Simulation summary

Compound, Symmetry, System, Theory, Remark, Result
orthorhombic ZnSnN2, Pna21, -, r²SCAN+rVV10, -, compression modulus 155 GPa
"β-AlxIn1−xGaO3 (x = 0.75)/β-(AlxGa1−x)2O3 (x = 0.125), pseudomorphic on β-Ga2O3(010)", -, -, a dielectric-dependent hybrid with spin–orbit coupling, -, ΔEc (second layer relative to the first layer) -0.256 eV; calculated Eg(first layer) 5.541 eV; calculated Eg(second layer) 5.240 eV
"Si0.457C0.543:H glass (30 at.% H, ρ = 2.002 g/cm³)", -, -, r²SCAN+rVV10, a learned potential made the glass; this method failed its lab check; its conductivities tend to be low, Allen–Feldman κ at 600 K 0.870 W/mK
BaGa4O7, "C2/c, no. 15", n-type conduction, HSE06 with spin–orbit coupling, -, maximum power factor divided by relaxation time at 300 K 2.6 ×10¹⁰ W/(m K² s); maximum power factor divided by relaxation time at 600 K 7.1 ×10¹⁰ W/(m K² s); maximum power factor divided by relaxation time at 900 K 13 ×10¹⁰ W/(m K² s)